{"formula": "CaFS2Sb", "sg": "#129", "xc": "r²SCAN+rVV10", "formation energy relative to the convex hull [meV atom⁻¹]": 4, "E_coh per atom [eV atom⁻¹]": 4.35, "calculated density [g/cm³]": 4.03, "ΔEf with SOC [eV atom⁻¹]": -1.936}